Computed values

Task: estimate the DFT (r2SCAN) result for interstitial Cl in CoNi3Si4 (space group P21/m).
Answer: volume that one added Cl atom takes up 25.5 Å³ and change of the cell's net moment with one Cl atom added 0.00 μB